Computed values

ScMo2O7F (space group P2/c), conduction electrons; HSE06 + spin-orbit coupling; 900 K Seebeck coefficient when doped to 1e+18 carriers per cubic centimeter: -704 uV/K; 900 K Seebeck coefficient when doped to 1e+19 carriers per cubic centimeter: -505 uV/K; 900 K Seebeck coefficient when doped to 1e+20 carriers per cubic centimeter: -308 uV/K; 900 K Seebeck coefficient when doped to 1e+21 carriers per cubic centimeter: -122 uV/K
Na3NpO4(OH)2 (space group Fdd2), conduction electrons; r²SCAN + spin-orbit coupling (remark: The undoped crystal's own electrons and holes change the coefficient by 10 μV/K or more up to 10²⁰ per cm³ at 900 K, and the second set's often at heavier doping and lower temperature too. Those values, of which some even have their sign reversed, hang on the gap, and on giving electrons and holes the same relaxation time. r2SCAN usually makes a gap too narrow. HSE06 gives these bands a gap of 3.14 eV; The electrons are so heavy that they may hop rather than move in bands, which the calculation assumes); 900 K Seebeck coefficient when doped to 1e+18 carriers per cubic centimeter: 797 uV/K